[r²SCAN+rVV10 and r²SCAN] Ag₂ZnSnTeS₃ [Cm, No. 8]: strongest IR peak position = 308 1/cm, integrated IR intensity (strongest peak) = 310 km/mol, total integrated IR intensity = 1844 km/mol, highest LO frequency of the IR-active modes = 351 1/cm
[DFT (r2SCAN)] Y₄In₂O (yttrium indium oxide) [P2₁/m, No. 11]: mean atomic volume = 26.4 Å³/atom
[DFT (LDA)] Ta-Ru compound Ta₂Ru [P3̄m1, No. 164], Au_Ru, 1/12 substitution: electronic density of states near the Fermi level (within about 0.4 eV) = 0.608 states/eV per atom
[r²SCAN+U+rVV10] Fe(N₂H₅)₂(SO₄)₂ (iron(II) hydrazinium sulfate) [P1̄, No. 2]: 1D u_rms(N) at 298 K = 0.122 Å, 1D u_rms(H) at 298 K = 0.190 Å, 1D u_rms(O) at 298 K = 0.133 Å
[r²SCAN+rVV10] Pt3Sb4Se2 [P31m]: modulus of rigidity = 27 GPa, Young's modulus E = 73 GPa
[r²SCAN+rVV10] N₂TeS₂ [C2/m, No. 12]: modulus of rigidity = 10.6 GPa, Young's modulus E = 26.2 GPa, Poisson coefficient = 0.24, mass density = 3.10 g/cm3, inverse volume compressibility = 11.3 GPa, Ranganathan–Ostoja-Starzewski anisotropy index = 7.5
[DFT (r2SCAN)] Cs₂CaH₄ (cesium calcium hydride) [I4/mmm, No. 139], temp. 300 K: median group velocity vg of the heat carriers in the most thermally resistive direction = 1.1 km s⁻¹, median τph (heat carriers, lowest-κ direction) = 40 ps
[r²SCAN+U] La₅Mo₂O₁₂ (lanthanum molybdenum oxide) [C2, No. 5] (remark: not an altermagnet): current spin polarization P (maximized over direction) = 0.00 %, largest altermagnetic splitting between spin-up and spin-down bands = 0.00 eV, mean altermagnetic band splitting = 0.000 eV